First-principles data

| Crystal | Symmetry | Functional | Result |
|---|---|---|---|
| Ir2ZnTe4 | Fd-3m, #227 | r2SCAN+rVV10 | minimum iridium–tellurium bond distance d_min 2.66 Å; minimum zinc–tellurium bond distance d_min 2.68 Å |
| SrLaAgZn | P4mm | DFT (r2SCAN) | minimum lanthanum–zinc bond distance d_min 3.19 Å; minimum lanthanum–silver bond distance d_min 3.25 Å; minimum strontium–zinc bond distance d_min 3.43 Å |
| Fe4TmSi2 | Pnnm, #58 | DFT (r2SCAN) | minimum iron–silicon bond distance d_min 2.35 Å; minimum thulium–silicon bond distance d_min 2.87 Å |
| SnRbBr2Cl | I4/mcm, #140 | r2SCAN+rVV10 | minimum tin–chlorine bond distance d_min 2.78 Å; minimum tin–bromine bond distance d_min 2.92 Å; minimum rubidium–bromine bond distance d_min 3.49 Å |